triclinic InNaP₂S₃Se₃ in P1; PET-OMat-S+D3(BJ) (machine-learned potential); volume: 23.4 Å³ per atom